Compound; Space group; Functional; Result
WMoS2Se2; P-6m2; r2SCAN+D3(BJ); "unit cell volume 114.9 Å³; number of formula units Z 1"
ZnMgSi₂N₄; Pc, monoclinic; GGA-PBEsol; "unit cell volume 167.2 Å³; number of formula units Z 2"
Tl₂PdBr₂Cl₄; I4/mmm, tetragonal; PET-MAD-S 1.6 (machine-learned potential); cell volume V (Z = 2) 494.6 Å³
TiTlSbO₆; P312, trigonal; r²SCAN; "cell volume 110.4 Å³; number of atoms in the cell 9; volume per atom 12.27 Å³"
CuNiAl; P4mm, tetragonal; r²SCAN; conventional cell volume (6 atoms) 71.42 Å³
InSiTe₃; P3̄1m, trigonal; HSE06+D3(BJ); "volume of the conventional unit cell 289.9 Å³; number of formula units Z 2"
CsLiHgF6; P-31c; PET-MAD-S 1.6 (machine-learned potential); "conventional cell volume 334.9 Å³; number of formula units Z 2; volume per atom 18.60 Å³"
Al₈Ir₄CuFe; Pmmm, orthorhombic; GGA-PBEsol; conventional cell volume (14 atoms) 203.0 Å³
rock-salt VC; Fm-3m; r²SCAN; "unit cell volume 71.60 Å³; number of atoms in the cell 8"
Ba2NCl; R-3m; LDA; unit cell volume (hexagonal axes, 12 atoms) 312.4 Å³
InSbSeTe₂; R3m, rhombohedral; rev-vdW-DF2; unit cell volume (hexagonal axes, 15 atoms) 451.8 Å³
BaSr3Pt4Te4; C2/m; r²SCAN; "cell volume V 653.8 Å³; number of formula units Z 2"